Task: estimate the r2SCAN result for ScGeNbO$_6$ (P-31m, trigonal).
Answer: total spin moment 0.00 μB per formula unit

Task: estimate the r2SCAN result for La$_2$MoO$_6$ (P-62m, hexagonal).
Answer: total spin moment 0.00 μB per formula unit

Task: estimate the r2SCAN result for Nb$_2$Mo$_2$C$_3$ (Pmn2$_1$, orthorhombic).
Answer: total spin moment 0.00 μB per formula unit

Task: estimate the HSE03 result for MnSe$_2$ (Pa-3, cubic) (remark: not the ground state).
Answer: total spin moment 1.02 μB per formula unit